Compound	Symmetry	Method	Result
Y2UPuP4	P2/m	r2SCAN	unit cell volume (8 atoms) 185.8 Å³; volume per atom 23.22 Å³
NaScCl3	Fddd, orthorhombic	r2SCAN	unit cell volume (80 atoms) 1876 Å³
NaSnNbBiO6	F-43m, cubic	PBEsol	unit cell volume (Z = 4) 569.6 Å³; volume per atom 14.24 Å³
PdAu4Ag4	I4/mmm, tetragonal	EAM (force field)	unit cell volume (Z = 2) 298.2 Å³; volume per atom 16.56 Å³